First-principles data

Ca2MgPt4Sb3 [P-4m2]
functional: DFT-r2SCAN
unit cell volume (Z = 1): 218.5 Å³
volume per atom: 21.85 Å³

In5Ga3Sb8 [I-4m2]
functional: PET-OMat-S (machine-learned potential)
unit cell volume: 1090 Å³
number of atoms in the cell: 32
volume per atom: 34.07 Å³

CaMnF6 [P312]
functional: MACE-MPA-0 (machine-learned potential)
unit cell volume (8 atoms): 116.1 Å³
volume per atom: 14.51 Å³

RbNa2Au3Sb2 [R-3m]
functional: DFT-HSE06
unit cell volume (hexagonal axes, Z = 3): 666.2 Å³

CdTi2O5 [Cmcm]
functional: DFT-r2SCAN
unit cell volume (32 atoms): 397.4 Å³

HfCo2Si2 [I4/mmm]
functional: DFT-r2SCAN
unit cell volume (10 atoms): 130.7 Å³
volume per atom: 13.07 Å³

Zr3Co3CuSnBi2 [Imm2]
functional: r2SCAN+rVV10
unit cell volume (Z = 2): 358.6 Å³

A15 V3Si [Pm-3n]
functional: BLYP
unit cell volume (8 atoms): 107.4 Å³

K2TaNbO6 [P4/mmm]
functional: DFT-PBEsol
unit cell volume: 126.9 Å³
number of formula units Z: 1

InAlS2Se [Cmc2_1]
functional: r2SCAN+D3(BJ)
unit cell volume: 465.3 Å³
number of atoms in the cell: 20

rhombohedral WS2
functional: HSE06+D3(BJ)
unit cell volume (hexagonal axes, 9 atoms): 150.6 Å³

Pb2TeS [P4/mmm]
functional: DFT-PBEsol
unit cell volume (4 atoms): 119.2 Å³